Al3Cd3SbAs2Se3 in Cm | PET-MAD-S 1.6 (machine-learned potential) | transverse wave speed cT in a polycrystalline solid 2.299 km s⁻¹ | Debye temperature from elastic constants 256.1 K